Computed values

PBE run on tetragonal Rb2PbSnI6 (space group P4/mmm, no. 123) finished: unit cell volume = 508.8 Å³, number of formula units Z = 1
r2SCAN run on orthorhombic Na2BaSi4 (space group Ima2, no. 46) finished: unit cell volume = 1468 Å³, number of formula units Z = 8